We ran r2SCAN on Ca2GaTcO6 (space group P21/c) and found that its E_hull is 18 meV/atom, its cohesive energy Ec is 5.49 eV per atom, its D(EF) is 0.20 per eV per atom, its Sommerfeld parameter γ from the bare DOS at EF is 4.8 mJ/(mol K²) and its crystal density is 5.11 g/cm³.
When Rh2Pt9Zn (space group P4/mmm) is calculated with r2SCAN, the E_hull is 11 meV/atom, the cohesive energy Ec is 5.43 eV per atom, the D(EF) is 1.28 per eV per atom, the Sommerfeld parameter γ from the bare DOS at EF is 36.2 mJ/(mol K²), the crystal density is 18.87 g/cm³ and the formation energy E_f calculated with spin–orbit coupling (SOC) is -0.135 eV per atom.
We ran r2SCAN+rVV10 on Y2BiSb (space group R-3m) and found that its E_hull is 1 meV/atom, its cohesive energy Ec is 4.78 eV per atom, its D(EF) is 0.12 per eV per atom, its Sommerfeld parameter γ from the bare DOS at EF is 1.12 mJ/(mol K²), its crystal density is 6.96 g/cm³ and its formation energy E_f calculated with spin–orbit coupling (SOC) is -1.267 eV per atom.
When Ba3La3YTe8 (space group R-3m) is calculated with r2SCAN+rVV10, the E_hull is 41 meV/atom, the cohesive energy Ec is 4.82 eV per atom, the D(EF) is 0.36 per eV per atom, the Sommerfeld parameter γ from the bare DOS at EF is 12.6 mJ/(mol K²), the crystal density is 5.45 g/cm³ and the formation energy E_f calculated with spin–orbit coupling (SOC) is -1.896 eV per atom.
We ran r2SCAN on HfRu4Ga3 (space group Pmmm) and found that its E_hull is 34 meV/atom, its cohesive energy Ec is 5.50 eV per atom, its D(EF) is 0.73 per eV per atom, its Sommerfeld parameter γ from the bare DOS at EF is 13.68 mJ/(mol K²), its crystal density is 11.48 g/cm³ and its formation energy E_f calculated with spin–orbit coupling (SOC) is -0.489 eV per atom.
When Mn2NiPtSb2 (space group R3m) is calculated with r2SCAN, the E_hull is 11 meV/atom, the cohesive energy Ec is 4.13 eV per atom, the D(EF) is 0.31 per eV per atom, the Sommerfeld parameter γ from the bare DOS at EF is 4.38 mJ/(mol K²), the crystal density is 9.08 g/cm³ and the formation energy E_f calculated with spin–orbit coupling (SOC) is -0.472 eV per atom.
We ran r2SCAN on MnRh4Al3 (space group Pmmm) and found that its E_hull is 9 meV/atom, its cohesive energy Ec is 5.49 eV per atom, its D(EF) is 0.20 per eV per atom, its Sommerfeld parameter γ from the bare DOS at EF is 3.68 mJ/(mol K²) and its crystal density is 8.48 g/cm³.
When Ba5PtAg (space group P21/m) is calculated with r2SCAN, the E_hull is 47 meV/atom, the cohesive energy Ec is 3.04 eV per atom, the D(EF) is 0.91 per eV per atom, the Sommerfeld parameter γ from the bare DOS at EF is 14.98 mJ/(mol K²), the crystal density is 4.83 g/cm³ and the formation energy E_f calculated with spin–orbit coupling (SOC) is -0.340 eV per atom.
We ran r2SCAN on Nb4GaC2P (space group P-6m2) and found that its E_hull is 15 meV/atom, its cohesive energy Ec is 6.64 eV per atom, its D(EF) is 0.35 per eV per atom, its Sommerfeld parameter γ from the bare DOS at EF is 6.64 mJ/(mol K²) and its crystal density is 7.31 g/cm³.
When BaAuSn2Ge (space group I4mm) is calculated with r2SCAN, the E_hull is 22 meV/atom, the cohesive energy Ec is 3.69 eV per atom, the D(EF) is 0.20 per eV per atom, the Sommerfeld parameter γ from the bare DOS at EF is 2.35 mJ/(mol K²), the crystal density is 8.09 g/cm³ and the formation energy E_f calculated with spin–orbit coupling (SOC) is -0.530 eV per atom.
We ran r2SCAN on Lu2Mo3Si4 (space group Pnma) and found that its E_hull is 0.0 meV/atom, its cohesive energy Ec is 5.63 eV per atom, its D(EF) is 0.24 per eV per atom, its Sommerfeld parameter γ from the bare DOS at EF is 5.13 mJ/(mol K²) and its crystal density is 8.56 g/cm³.
When Ca2Pt4GaGe3 (space group P-4m2) is calculated with r2SCAN, the E_hull is 3 meV/atom, the cohesive energy Ec is 5.01 eV per atom, the D(EF) is 0.51 per eV per atom, the Sommerfeld parameter γ from the bare DOS at EF is 12.0 mJ/(mol K²), the crystal density is 10.23 g/cm³ and the formation energy E_f calculated with spin–orbit coupling (SOC) is -0.854 eV per atom.